DFT results

At the r2SCAN meta-GGA level, intermetallic Y₄Ga₁₂Al [Im3̄m, cubic] shows a formation enthalpy of -0.52 eV atom⁻¹.

At the SOGGA level, the calcium tungsten oxide Ca₃W₂O₉ [R3̄m, rhombohedral] shows a formation enthalpy of -2.62 eV atom⁻¹.

At the r2SCAN meta-GGA level, TiRuPdAl [P4mm] shows a formation enthalpy of -0.81 eV atom⁻¹.

According to r2SCAN+rVV10, C₆H₆N₂O₈U [Pc, monoclinic] has a formation enthalpy of -1.05 eV atom⁻¹.

At the GGA-PBEsol level, intermetallic Ag₇Au₂ [I4/mmm, tetragonal] shows a formation enthalpy of -0.03 eV atom⁻¹.

At the r2SCAN meta-GGA level, ordered EuCo₂Ge₀.₅Si₁.₅ [P4mm, tetragonal] shows a formation enthalpy of -0.54 eV atom⁻¹.

At the r2SCAN0 level, α-zinc phosphide [P4₂/nmc, tetragonal] shows a formation enthalpy of -0.34 eV atom⁻¹. In experiments on it, the formation enthalpy is -39.5 kcal/mol (tetragonal, 298 K, from red phosphorus).

According to r2SCAN+rVV10, C₁₈H₁₄HgN₄S₂ [P1̄, triclinic] has a formation enthalpy of 0.05 eV atom⁻¹.

At the r2SCAN meta-GGA level, intermetallic MgCoPd₆ [P4/mmm, tetragonal] shows a formation enthalpy of -0.22 eV atom⁻¹.

At the r2SCAN meta-GGA level, Li4Ca(BO3)2 [Pnnm] shows a formation enthalpy of -2.63 eV atom⁻¹.

According to GGA-PBEsol, intermetallic Mg₂AgZn₃ [R3̄m, rhombohedral] has a formation enthalpy of -0.17 eV atom⁻¹.

At the r2SCAN meta-GGA level, ordered PdIn₀.₇₅Ga₀.₂₅ [R3, rhombohedral] shows a formation enthalpy of -0.57 eV atom⁻¹.

At the r2SCAN meta-GGA level, Ba₂Pb₂YCu₃O₈ [P222₁, orthorhombic] shows a formation enthalpy of -1.91 eV atom⁻¹.

According to r2SCAN+rVV10, BaSrCdBiAs [Cmc2₁, orthorhombic] has a formation enthalpy of -1.06 eV atom⁻¹.

According to rev-vdW-DF2, a sheet of VSn2Se6 [P-31m] (1 layer) has a formation enthalpy of -0.32 eV atom⁻¹.

According to r2SCAN+U, the calcium molybdenum oxide CaMo₂O₄ [Fd3̄m, cubic] has a formation enthalpy of -2.35 eV atom⁻¹.